Computed values

With r²SCAN, we obtain for AgBS2 (I-42d) (remark: signs depend on the cell's orientation) an ionic Pockels tensor component r41^ion of -0.87 pm/V and an ionic Pockels tensor component r63^ion of -0.30 pm/V.
With r²SCAN and r²SCAN+rVV10, we obtain for Ag₃VTe₄ (P4̄3m) (remark: signs depend on the cell's orientation) an ionic Pockels tensor component r41^ion of -0.44 pm/V.
With r²SCAN, we obtain for YBiO₂S (P3m1) (remark: signs depend on the cell's orientation) an ionic Pockels tensor component r13^ion of -6.61 pm/V, an ionic Pockels tensor component r51^ion of -4.59 pm/V, an ionic Pockels tensor component r22^ion of -0.77 pm/V and an ionic Pockels tensor component r33^ion of -2.36 pm/V.
Calculations on Ag₂CdSiSe₂S₂ (C2) with r²SCAN (remark: signs depend on the cell's orientation) yield an ionic Pockels tensor component r43^ion of 1.19 pm/V, an ionic Pockels tensor component r32^ion of 1.17 pm/V, an ionic Pockels tensor component r52^ion of 1.19 pm/V, an ionic Pockels tensor component r63^ion of 0.92 pm/V, an ionic Pockels tensor component r12^ion of -1.50 pm/V and an ionic Pockels tensor component r41^ion of 0.43 pm/V.
Calculations on In2Te3 (I41md) with r²SCAN and r²SCAN+rVV10 (remark: signs depend on the cell's orientation) yield an ionic Pockels tensor component r33^ion of -0.50 pm/V, an ionic Pockels tensor component r13^ion of 0.41 pm/V and an ionic Pockels tensor component r51^ion of -1.16 pm/V.
Calculations on betaII-Li₃VO₄ with r²SCAN (remark: signs depend on the cell's orientation) yield an ionic Pockels tensor component r13^ion of 0.07 pm/V, an ionic Pockels tensor component r51^ion of 0.09 pm/V, an ionic Pockels tensor component r42^ion of 0.17 pm/V, an ionic Pockels tensor component r33^ion of -0.60 pm/V and an ionic Pockels tensor component r23^ion of 0.42 pm/V.
With r²SCAN and r²SCAN+rVV10, we obtain for Ba₂MgAsP (Cmc2₁) (remark: signs depend on the cell's orientation) an ionic Pockels tensor component r33^ion of -2.49 pm/V, an ionic Pockels tensor component r23^ion of 1.69 pm/V, an ionic Pockels tensor component r42^ion of 1.67 pm/V, an ionic Pockels tensor component r13^ion of 0.73 pm/V and an ionic Pockels tensor component r51^ion of 0.53 pm/V.
With r²SCAN and r²SCAN+rVV10, we obtain for CaAu₂SnSe₄ (I222) (remark: signs depend on the cell's orientation) an ionic Pockels tensor component r52^ion of -0.29 pm/V, an ionic Pockels tensor component r63^ion of 1.93 pm/V and an ionic Pockels tensor component r41^ion of 1.40 pm/V.
With r²SCAN, we obtain for Ca₂GaRhO₅ (Cmc2₁) (remark: signs depend on the cell's orientation) an ionic Pockels tensor component r33^ion of 1.62 pm/V, an ionic Pockels tensor component r42^ion of -0.34 pm/V, an ionic Pockels tensor component r51^ion of 0.05 pm/V, an ionic Pockels tensor component r13^ion of 0.08 pm/V and an ionic Pockels tensor component r23^ion of 0.10 pm/V.
Calculations on ZnGaAlTe₄ (I4̄) with r²SCAN and r²SCAN+rVV10 (remark: signs depend on the cell's orientation) yield an ionic Pockels tensor component r41^ion of -0.26 pm/V, an ionic Pockels tensor component r63^ion of -0.06 pm/V, an ionic Pockels tensor component r51^ion of 0.27 pm/V and an ionic Pockels tensor component r13^ion of 0.12 pm/V.
Calculations on Ca₃Sn₂O₇ (Cmc2₁) with r²SCAN (remark: signs depend on the cell's orientation) yield an ionic Pockels tensor component r33^ion of -0.81 pm/V, an ionic Pockels tensor component r42^ion of 0.16 pm/V, an ionic Pockels tensor component r13^ion of 0.18 pm/V, an ionic Pockels tensor component r23^ion of -0.34 pm/V and an ionic Pockels tensor component r51^ion of 0.14 pm/V.